Computed values

Crystal & Symmetry & Case & Theory & Shear modulus [GPa] & Young's modulus [GPa] \\
\hline
ThCl4 & I41/amd & no spin & r²SCAN+rVV10 & 20.5 & 52.6 \\